Compound, Space group, Theory, Result
monoclinic SiSn, "C2/m, no. 12", DFT-r2SCAN, volume of the unit cell 431.4 Å³; number of formula units Z 8; volume per atom 26.96 Å³
monoclinic NaLi₂BeAlS₄, "P2₁, no. 4", r²SCANh, volume of the unit cell (Z = 2) 347.8 Å³
orthorhombic GaAlN₂, "Pmn2₁, no. 31", PBE+D3(BJ), conventional cell volume 87.69 Å³; number of formula units Z 2; volume per atom 10.96 Å³
monoclinic MoSeS, "C2/m, no. 12", PET-OMat-S+D3(BJ) (machine-learned potential), cell volume 447.2 Å³; number of formula units Z 8; volume per atom 18.63 Å³
orthorhombic LuNiGa₂, "Cmcm, no. 63", DFT-HSE06, unit cell volume (Z = 4) 264.4 Å³
double perovskite Sm₂NiMnO₆, -, r²SCAN+U, cell volume V (Z = 2) 224.4 Å³
monoclinic Si₃Ge, "C2/m, no. 12", DFT-HSE06, unit-cell volume 331.6 Å³; number of formula units Z 4
orthorhombic Ag₂CrO₄, "Fddd, no. 70", r²SCAN+rVV10, conventional cell volume 751.0 Å³; number of atoms in the cell 56; volume per atom 13.41 Å³
phosgenite-type Pb₂CO₃Br₂, -, DFT-r2SCAN, unit cell volume 640.4 Å³; number of formula units Z 4
orthorhombic NbCoAs, "Pnma, no. 62", DFT-r2SCAN, volume of the conventional unit cell (12 atoms) 166.0 Å³
orthorhombic Na₄TiP₂O₉, "Cmme, no. 67", DFT-PBEsol, cell volume 830.3 Å³; number of atoms in the cell 64
monoclinic Y₅Mo₂O₁₂, "C2/m, no. 12", DFT-r2SCAN, unit cell volume (Z = 2) 500.1 Å³
rhombohedral Mg₂Fe₃Al, "R3̄m, no. 166", DFT-PBEsol, "unit cell volume (hexagonal axes, 18 atoms) 253.6 Å³; volume per atom 14.09 Å³"
CsSnF3, Pm-3m, DFT (LDA), volume of the unit cell (Z = 1) 98.68 Å³
CoNiSi4, P4/mmm, MACE-MPA-0 (machine-learned potential), conventional cell volume 78.82 Å³; number of atoms in the cell 6; volume per atom 13.14 Å³
monoclinic TlAgSnTe₂, "C2/m, no. 12", r²SCAN+rVV10, volume of the unit cell (Z = 4) 587.6 Å³; volume per atom 29.38 Å³
β-B₂O₃, "Cmc2₁, no. 36", DFT-PBEsol, unit cell volume 149.6 Å³; number of atoms in the cell 20; volume per atom 7.481 Å³
Sc2Co2Zn, C2/c, DFT-r2SCAN, unit cell volume (Z = 4) 313.6 Å³
orthorhombic Cu₂Al, "Cmcm, no. 63", EAM (force field), unit cell volume (Z = 4) 162.9 Å³
cubic V₃Ni₂₀B₆, "Fm3̄m, no. 225", DFT-r2SCAN, cell volume V 1112 Å³; number of atoms in the cell 116
monoclinic KVOCl₄, "C2, no. 5", r²SCAN+rVV10, unit cell volume (14 atoms) 315.3 Å³
CdZr2N, R3m, PET-OMat-S (machine-learned potential), unit cell volume (hexagonal axes) 213.6 Å³; number of formula units Z 3
monoclinic SnSiO₄, "P2₁/c, no. 14", DFT-PBEsol, unit cell volume 118.0 Å³; number of formula units Z 2; volume per atom 9.836 Å³
hexagonal Co₆ZrSiGe₅, "P6mm, no. 183", DFT-PBEsol, unit cell volume (Z = 1) 163.8 Å³
tetragonal Pb₄SSeTe₂, "P4/mmm, no. 123", GFN1-xTB (tight binding), cell volume 221.0 Å³; number of formula units Z 1
orthorhombic ZrSi₅Ge₆, "Pmm2, no. 25", DFT-PBEsol, unit cell volume 269.0 Å³; number of formula units Z 1
orthorhombic Mg₂ZrGeN₄, "Pmn2₁, no. 31", DFT-r2SCAN, unit cell volume 205.6 Å³; number of formula units Z 2
Sr2GeAl7, P-4m2, DFT-PBEsol, unit cell volume (10 atoms) 218.5 Å³
Hf6NiSb2, P-62m, r²SCAN+rVV10, volume of the conventional unit cell 182.4 Å³; number of formula units Z 1
monoclinic SrCoF₅, "C2/c, no. 15", r²SCAN+U, cell volume V 442.7 Å³; number of formula units Z 4
tetragonal BaC₂, -, DFT-PBEsol, unit-cell volume (Z = 2) 133.4 Å³
tetragonal CsRbAg₂F₆, "I422, no. 97", DFT-PBEsol, unit-cell volume 336.1 Å³; number of formula units Z 2